crystal  symmetry  case  method  remark  result
ScY₅N₆  C2/m, no. 12  zirconium substituting for yttrium (ZrY), 4g (0, 0.34, 0)  hybrid DFT (HSE06)  -  transition level ε(0/+) measured from the VBM 1.07 eV; transition level ε(0/+) measured down from the CBM 0.00 eV
Ti₂BaO₅  Pnma, no. 62  chlorine substituting for oxygen (ClO), Wyck. 4c, x/a = 0.1, y/b = 0.25, z/c = 0.92  r2SCAN with HSE06 band edges  further charges may be stable  transition level ε(0/+) measured from the VBM 3.94 eV; transition level ε(0/+) measured down from the CBM 0.60 eV
AgMnO4  P21/c  C on O's site, site 4e at 0.2 0.65 0.09  r2SCAN with HSE06 band edges  -  transition level ε(+/2+) measured from the VBM 0.38 eV; transition level ε(+/2+) measured down from the CBM 1.06 eV; transition level ε(0/+) measured from the VBM 1.02 eV; transition level ε(0/+) measured down from the CBM 0.42 eV
InGeTe3  R-3  As on Te's site  r2SCAN+rVV10 with HSE06 band edges  -  transition level ε(−/+) measured from the VBM 0.43 eV; transition level ε(−/+) measured down from the CBM 0.72 eV
orthorhombic AlAgO₂  -  beryllium substituting for aluminum (BeAl)  r2SCAN with HSE06 band edges  further charges may be stable  transition level ε(−/0) measured from the VBM 1.32 eV; transition level ε(−/0) measured down from the CBM 1.06 eV
monoclinic Ga₂O₃  -  hafnium substituting for gallium neighboring zinc substituting for gallium (HfGa–ZnGa)  DFT (r2SCAN)  -  transition level ε(0/+) measured from the VBM -0.02 eV
cubic Sc2O3  Ia-3  interstitial Ru  hybrid DFT (HSE06)  further charges may be stable  transition level ε(0/+) measured from the VBM 4.64 eV; transition level ε(0/+) measured down from the CBM 1.08 eV
baddeleyite (ZrO₂)  -  carbon substituting for oxygen neighboring an interstitial fluorine atom (C_O–Fᵢ)  DFT (r2SCAN)  C_O–F_i(0) can rearrange into a lower defect; the host may rearrange around C_O–F_i(0); C_O–F_i(-1) can rearrange into a lower defect; the host may rearrange around C_O–F_i(-1); C_O–F_i can rearrange into a lower defect  transition level ε(−/0) measured from the VBM 2.84 eV